The (100) face of RhPd₃ (space group #139) (film thickness 3.9 Å) was studied in PBEsol+DMFT, where its Sommerfeld constant equals 27.596 mJ/(mol K²).
L12 TiPt3 (space group Pm-3m) was studied in PBEsol+DMFT, where its Sommerfeld constant equals 3.104 mJ/(mol K²).
rock-salt TiN (space group Fm-3m) (+2.4% shear strain between [001] and [110]) was studied in PBEsol+DMFT, where its Sommerfeld constant equals 2.320 mJ/(mol K²). When unstrained TiN (Fm-3m) is measured, the Sommerfeld coefficient is 2.5 mJ/(mol K²) (low-temperature specific heat).
Within PBEsol+DMFT, ZrHf₂NbN₄ (space group #123) is found to have a Sommerfeld constant of 6.952 mJ/(mol K²).
CrRh₂ (space group #194) was studied in PBEsol+DMFT, where its Sommerfeld constant equals 6.861 mJ/(mol K²).
Within PBEsol+DMFT, Ti₂CoPd₂Si₄ (space group #164) is found to have a Sommerfeld constant of 19.458 mJ/(mol K²).
Within PBEsol+DMFT, Ti₆AgAu (space group #200) is found to have a Sommerfeld constant of 23.080 mJ/(mol K²).
A film with its surfaces parallel to the (001) planes of TiPtAu (thickness ≈ 8 Å, indices referred to the ordered cell, Zn substituted for the outermost Au) was studied in PBEsol+DMFT, where its Sommerfeld constant equals 4.980 mJ/(mol K²).